GGA-PBEsol run on As₂Cs₃Ga₃H₃Sb [R3, rhombohedral] finished: electron band mass = 0.07 m_e